Mg2Ge0.886Si0.114 in Fm-3m, random alloy; HSE; calculated E$_{gap}$ with SO coupling 0.46 eV; calculated min. direct E$_g$ (sampled k-points) 1.83 eV; calculated band gap bowing parameter 0.02 eV
Ca$_2$MgSbO$_6$ in P2$_1$/c; r²SCAN; rms vibrational amplitude of Sb in the a direction at 298 K 0.064 angstrom; u$_{rms}$(Sb) along b at 298 K 0.066 angstrom; root-mean-square displacement of antimony along the c axis at 298 K 0.068 angstrom; rms vibrational amplitude of O in the a direction at 298 K 0.089 angstrom; u$_{rms}$(O) along b at 298 K 0.090 angstrom; root-mean-square displacement of oxygen along the c axis at 298 K 0.095 angstrom
TiTaCo$_4$Ag$_2$ in P$\bar{4}$m2; PBEsol+DMFT; largest long-lived d-shell local moment in the paramagnetic state 0.288 μB; highest instantaneous on-site magnetic moment of the d electrons 1.625 μB; effective mass enhancement 1.555
KCdMnCl$_6$ in C2/c; r2SCAN+U+rVV10; VB effective density of states at 300 K 2.6e+20 cm⁻³; energy separation to the next valence band of the same spin 0.00 eV; energy distance to the opposite-spin VBM 0.49 eV
gallium mononitride, N-vacancy-assisted migration of N-site O, +2 charge state; HSE (remark: The guest and the vacancy have formal charges of one sign, so they may repel, and be kept together only by the definition; this method missed its lab check); E$_m$ in the (0 0 1) plane 4.08 eV
AgZnInTe$_3$ in I$\bar{4}$2d, temperature: 300; Boltzmann equation in r2SCAN; BTE-calculated mean phonon thermal conductivity κ$_{ph}$ at 300 K using the r²SCAN functional 2.20 W/mK; κ$_{lat}$ along the lowest-conductivity axis (T = 300 K, r²SCAN) 1.90 W/mK; κ$_L$,max/κ$_L$,min (r2SCAN, 300 K) 1.24; r2SCAN average phonon linewidth-to-frequency ratio at 300 K 2.5 %; wave-like tunneling fraction of the lattice thermal conductivity at 300 K from the Boltzmann transport equation with r2SCAN 6.76 %
CaTa2F11 in Ibam; r²SCAN; volume per atom 14 Å3/atom
Ba$_3$Sc$_2$WO$_9$ in P$\bar{3}$m1, temperature: 300 K; r²SCAN; lattice contribution to the thermal conductivity 5.2 W/mK; lattice thermal conductivity κ$_l$ in the absence of isotopic disorder 5.2 W/mK; lattice thermal conductivity at a grain size of 100 nm 3.8 W/mK; thermal diffusivity α (lattice only) 2.1 mm²/s; C$_V$ 2.41 MJ/(m³ K); C$_v$-weighted anharmonic phonon linewidth as % of frequency 2.0
SrCaAgBi in F$\bar{4}$3m; HSE06 with spin–orbit coupling; intrinsic charge-carrier density (n$_i$, 300 K) 7.7e+18 cm⁻³; intrinsic charge-carrier density (n$_i$, 600 K) 4.1e+19 cm⁻³; intrinsic charge-carrier density (n$_i$, 900 K) 1.1e+20 cm⁻³
Sc$_5$Ir$_4$Sn in P4/mmm; r²SCAN; interband contribution to ε$_2$ at 0.5 eV 54; interband contribution to ε$_2$ at 0.75 eV 42; interband contribution to ε$_2$ at 1 eV 46; interband contribution to ε$_2$ at 1.25 eV 50; interband contribution to ε$_2$ at 1.5 eV 37; interband contribution to ε$_2$ at 2 eV 17
Pd4Si in Cmmm; G0W0 from r2SCAN; τ$_e$ at 2 eV (G₀W₀) 10.1 fs; hot-electron inelastic mean free path at 2 eV calculated with G0W0 8.0 nm; hot-electron inelastic mean free path at 5 eV calculated with G0W0 2.37 nm; G0W0 hole lifetime at 2 eV 4.3 fs; G0W0 hole inelastic mean free path at 2 eV 1.1 nm
AgCuGa$_2$Te$_2$Se$_2$ in C2; HSE; calculated minimum direct band gap 1.19 eV; calculated E$_{gap}$ with SO coupling 1.03 eV